Compound; Symmetry; Method; Formation enthalpy [eV per atom]
La3Co4P4; No. 71; r2SCAN meta-GGA; -0.97
Hf2TiN2; Pnma; r2SCAN meta-GGA; -1.61
Ni2Zn2Ga; No. 12; r2SCAN meta-GGA; -0.24
Ca2LaZn; No. 99; r2SCAN meta-GGA; -0.14